Simulation summary

Ag2ZnGeSSe3 [Cm] | hybrid DFT (HSE06) | unit cell volume (16 atoms) 387.2 Å³
AgGeF6 [P-1] | PET-MAD-S 1.6 (machine-learned potential) | unit cell volume 104.7 Å³ | number of formula units Z 1